Calculated properties

Compound & Symmetry & Functional & Nearest neighbours (Ti–O) [Å] & Nearest neighbours (Sr–O) [Å] & Nearest neighbours (Am–O) [Å] \\
\hline
SrAmTiO4 & I4mm & r2SCAN+U & 1.95 & 2.40 & 2.45 \\